Simulation summary

Calculations on AgMnF6 in P-1 with r2SCAN+U yield a local magnetic moment on Ag of -0.60 μB and a local magnetic moment on Mn of 2.46 μB.
Calculations on BiCoIrO6 in P42nm with DFT-HSE06 yield a calculated VBM–CBM gap of 0.91 eV.